Computed values

r2SCAN and r2SCAN+rVV10 run on monoclinic BaAgScTe3 in P2_1/m finished: ε(0) = 16.6
r2SCAN and r2SCAN+rVV10 run on tetragonal ZnInGaSe4 in I-4 finished: ε(0) = 10.1
DFT (PBEsol) run on rhombohedral RbSbTe2 in R-3m (remark: doubtful) finished: ε(0) = 35.7
r2SCAN+U+rVV10 and HSE06 run on NiC4O4·4H2O in C2/c finished: ε(0) = 5.3
r2SCAN and r2SCAN+rVV10 run on CsCl-type thallium iodide in Pm-3m finished: ε(0) = 40.7; vs measured: static permittivity = 29.6 (cubic, 293 K, at 10 kHz)
r2SCAN+U and PBEsol+U run on Cu2FeSnS4 in P-42m finished: ε(0) = 13.5
DFT (PBEsol) run on trigonal KIrSe2 in P-3m1 (remark: doubtful) finished: ε(0) = 12.0
DFT (PBEsol) run on rhombohedral FrKBr2 in R-3m finished: ε(0) = 5.9
r2SCAN and r2SCAN+rVV10 run on monoclinic CsCu2ICl2 in P2_1/m finished: ε(0) = 6.1
DFT (r2SCAN) run on rhombohedral CdSnF6 in R-3 finished: ε(0) = 5.6
DFT (r2SCAN) run on tetragonal CaTiN2 in P4/nmm finished: ε(0) = 28.4
DFT (PBEsol) run on triclinic RbCdIrI3BrCl2 in P1 finished: ε(0) = 6.9